First-principles data

CuRhGeS4 (space group Imma, #74), for T = 600 K by DFT (r2SCAN) → ω at 50% κ_ph accumulation 52 cm^-1, ω at 90% κ_ph accumulation 127 cm^-1
K2MnU3O11 (space group R-3c, #167), for T = 600 K by r2SCAN+U → ω at 50% κ_ph accumulation 54 cm^-1, ω at 90% κ_ph accumulation 669 cm^-1
Sr6TeSe2S3 (space group C2/m, #12), for T = 300 K by r2SCAN+rVV10 → ω at 50% κ_ph accumulation 48 cm^-1, ω at 90% κ_ph accumulation 104 cm^-1
Ba2GeSe4 (space group Ama2), at 300 K by r2SCAN+rVV10 → ω at 50% κ_ph accumulation 23 cm^-1, ω at 90% κ_ph accumulation 95 cm^-1
Zn2TeSe (space group P3m1, #156), for T = 300 K by r2SCAN+rVV10 → ω at 50% κ_ph accumulation 43 cm^-1, ω at 90% κ_ph accumulation 82 cm^-1
Ba2SrBi2 (space group Cmc2_1, #36), for T = 300 K by r2SCAN+rVV10 → ω at 50% κ_ph accumulation 20 cm^-1, ω at 90% κ_ph accumulation 54 cm^-1
FeTi4(PO4)6 (space group P-1, #2), for T = 300 K by r2SCAN+U → ω at 50% κ_ph accumulation 70 cm^-1, ω at 90% κ_ph accumulation 280 cm^-1
InWO4 (space group Cmmm, #65), for T = 300 K by r2SCAN+U → ω at 50% κ_ph accumulation 90 cm^-1, ω at 90% κ_ph accumulation 217 cm^-1
La3SbO7 (space group Cmcm, #63), for T = 300 K by DFT (r2SCAN) → ω at 50% κ_ph accumulation 54 cm^-1, ω at 90% κ_ph accumulation 295 cm^-1
Rb2CuVS4 (space group Fddd, #70), for T = 300 K by r2SCAN+rVV10 → ω at 50% κ_ph accumulation 42 cm^-1, ω at 90% κ_ph accumulation 153 cm^-1
Co2B (space group I4/mcm, #140), for T = 600 K by DFT (r2SCAN) → ω at 50% κ_ph accumulation 106 cm^-1, ω at 90% κ_ph accumulation 240 cm^-1
SrCrAsO6 (space group P312, #149), for T = 300 K by r2SCAN+U → ω at 50% κ_ph accumulation 65 cm^-1, ω at 90% κ_ph accumulation 187 cm^-1
Tl2B2Se7 (space group C2/c, #15), for T = 300 K by r2SCAN+rVV10 → ω at 50% κ_ph accumulation 19 cm^-1, ω at 90% κ_ph accumulation 102 cm^-1
MgInGaSe4 (space group I-4), at 600 K by r2SCAN+rVV10 → ω at 50% κ_ph accumulation 34 cm^-1, ω at 90% κ_ph accumulation 76 cm^-1
RbPd2O3 (space group R-3m, #166), for T = 300 K by DFT (r2SCAN) → ω at 50% κ_ph accumulation 95 cm^-1, ω at 90% κ_ph accumulation 267 cm^-1
γ-PdCl2, for T = 300 K by r2SCAN+rVV10 → ω at 50% κ_ph accumulation 60 cm^-1, ω at 90% κ_ph accumulation 148 cm^-1